Computed values

Formula & Space group & System & Theory & Remark & Result & experiment \\
\hline
MgRhGe & I4/mmm & - & r2SCAN & - & absorptive part of the interband relative permittivity at 3 eV 15; absorptive part of the interband relative permittivity at 5 eV 7.8 & - \\
P6/mmm VB2(10-11)/P63/mmc Ti3AlC2(0001) & - & - & r2SCAN+rVV10 & - & work of separation 4.64 J/m²; shortest interfacial contact distance 2.18 Å; junction contact potential -0.0877 eV & - \\
CrNi3Pt & C2/m & - & r2SCAN with spin–orbit coupling & - & anisotropy constant K 2.43 MJ/m³; MAE 0.23 meV per magnetic atom; μ₀H_a 15 T; magnetic hardness parameter 4.27; upper limit of the energy product 33 kJ/m³; spin part of the magnetisation 0.41 T & - \\
Ba3MgSi2 & Ibam & at 600 K & r2SCAN & - & frequency at which the normalised accumulated lattice thermal conductivity reaches 50% 32 cm⁻¹; frequency at which the normalised accumulated lattice thermal conductivity reaches 90% 78 cm⁻¹ & - \\
C12H13NO3 & P21 & - & r2SCAN+rVV10 & - & 2p orbital population per N atom (occupied states) 3.2; nitrogen 2p band centre (filled states only, valence band top at zero) -4.52 eV & - \\
Sm3MnAlS7 & P63 & - & r2SCAN & - & maximum phonon frequency 492 cm⁻¹; frequency of the uppermost LO branch as q → 0 491 cm⁻¹; first moment of the normalized phonon density of states 205 cm⁻¹; Debye temperature from the mean lattice vibrational frequency 393 K; largest gap in the vibrational density of states (VDOS) 67 cm⁻¹; zero-point energy correction 38.1 meV/atom & - \\
Tl4GeS4 & Cc & - & r2SCAN & - & refractive index for light polarized at θ = 30° from z and φ = 180° from x 2.702; refractive index for light polarized at θ = 60° from z and φ = 0° from x 2.778; refractive index for light polarized along the b axis 2.835 & - \\
Ba2CuGeSi2 & Fmmm & - & PBEsol & - & electrical resistivity at 300 K 144 μΩ cm & - \\
La4CAs & C2/c & - & r2SCAN & - & free-carrier plasma frequency 1.81 eV; r.m.s. Fermi speed 2.20 ×10⁵ m/s; electrical resistivity times electron MFP 35.3 ×10⁻¹⁶ Ω m²; plasma frequency along the direction where it is lowest 1.43 eV; maximum plasma frequency 2.06 eV; figure of merit ρλ along the optimal transport axis 28.2 ×10⁻¹⁶ Ω m² & - \\
MgBiAsO4 & Cm & - & r2SCAN & doubtful: the cell and its end members may not have kept one structure & ΔH_mix relative to MgBi2O4 (C2/m) and MgAs2O4 (C2/m) 35.38 meV/atom & - \\
P42/mnm NiF2(100) contacted by Pm-3m RuAl(100) & - & - & r2SCAN+rVV10 with HSE06 band edges & this method failed a lab check: a barrier's change between two metals on one substrate & n-SBH 2.05 eV; p-SBH 3.93 eV & - \\
NiPd2Cu3 & P4/mmm & - & r2SCAN & - & enthalpy of formation 0.0 eV/atom & - \\
AcBi3S6 & P21/m & Mg dopant on an Ac site, at the allowed chemical potentials that minimize its formation energy & r2SCAN+rVV10 with HSE06 band edges & - & formation energy ΔEf with the Fermi level at the center of the bandgap 1.28 eV & - \\
SrPt3In6 & P21/m & - & r2SCAN & - & Pt–In nearest-neighbor distance 2.66 Å; Sr–In nearest-neighbor distance 3.33 Å & - \\
Be2C & Fm-3m & B on C's site & r2SCAN with HSE06 band edges & - & (0/-) CTL above the VBM 0.05 eV; (0/-) CTL below the CBM 1.86 eV & - \\
Zn6Ga8Sn & R-3 & - & r2SCAN & - & real permittivity ε′ at 633 nm -43; imaginary part of the relative permittivity at 633 nm 31 & - \\
Sr3Mn2RhO9 & P-3m1 & - & r2SCAN+U & - & unscreened Drude ħω_p 3.17 eV; lowest bare plasma energy over all polarisations 2.78 eV; solar absorptance at zero transmittance 68 %; luminous transmittance of a 10 nm thick film 63 %; average interband ε₂ between 800 and 2500 nm 3.9 & - \\
Mn5Ge & R32 & - & PBEsol & not the ground state & stiffness matrix element C13 146.3 GPa; stiffness matrix element C33 426.0 GPa; stiffness matrix element C44 30.45 GPa; max. atomic spin moment ms 0.736 μB; VRH Poisson's ratio 0.402; polycrystalline longitudinal sound velocity 5.904 km/s & - \\
Hf5Sn3O & P63/mcm & - & r2SCAN & - & ρλ figure of merit along the worst transport axis 32.6 ×10⁻¹⁶ Ω m² & - \\
BaPbTa2Se6 & P4/mmm & - & MACE-MPA-0 (machine-learned potential) & - & softest optical mode frequency at q = 0 (negative if unstable) -71.63 cm⁻¹ & - \\
Mg3ZnGa3(001) surface & C2/m & - & r2SCAN & - & work function 4.0 eV & - \\
Li2PtGa & F-43m & - & r2SCAN & - & volume-normalized absorption cross section of a small nanosphere in water (400–700 nm) 34 μm²/μm³; volume-normalized absorption cross section of a small nanosphere in water (700–1350 nm) 2.2 μm²/μm³ & - \\
Y2Zr8O19 & P-4m2 & - & r2SCAN & - & average volume per atom 12 Å³/atom & - \\
Ga2PAs & P3m1 & +1.12% shear strain between [11-20] and [1-100] & r2SCAN & - & calculated band gap Eg 1.2 eV & unstrained GaP0.5As0.5 (alloy, F-43m): band gap = 2.05 eV \\
Cu5PdCl12 & P-1 & - & r2SCAN+rVV10 & - & Cu–Cl nearest-neighbor distance 2.26 Å; Pd–Cl nearest-neighbor distance 2.31 Å & - \\
Be2Ge2As3P & C2 & - & r2SCAN & - & average volume per atom 19 Å³/atom & - \\
CoNi2(001) surface & I41/amd & 10.3 Å thick film & BEEF-vdW & - & magnetic moment per atom 1.1 μ_B/atom & - \\
CdSe & P63mc & - & r2SCAN with spin–orbit coupling & The undoped crystal's own electrons and holes change the coefficient by 10 μV/K or more up to 10¹⁸ per cm³ at 900 K, and the second set's often at heavier doping and lower temperature too. Those values hang on the gap, and on giving electrons and holes the same relaxation time. r2SCAN usually makes a gap too narrow. HSE06 gives these bands a gap of 1.43 eV & intrinsic electron or hole concentration at 600 K 1e+15 cm⁻³; intrinsic electron or hole concentration at 900 K 5e+16 cm⁻³ & - \\
Ac3Si2S8I & C2/c & F dopant on a S site, on the 8f position with (x, y, z) = (0.07, 0.15, 0.54) & r2SCAN+rVV10 with HSE06 band edges & - & (+/-) CTL above the VBM 2.76 eV; (+/-) CTL below the CBM 1.24 eV & - \\
C5H9N2O4P & P21 & - & r2SCAN with spin–orbit coupling & - & energy separation of the spin-split valence bands 0.00 meV; conduction-electron spin splitting 0.00 meV & - \\
Rh3Cu4 & I4/mmm & - & r2SCAN & - & bulk modulus 201 GPa & - \\
F-43m ScPtSb(110)/P42/mnm GeO2(110) heterojunction & - & - & r2SCAN+rVV10 with HSE06 band edges & - & barrier height for holes going from ScPtSb to GeO2 3.93 eV; barrier height for electrons going from GeO2 to ScPtSb 0.96 eV & - \\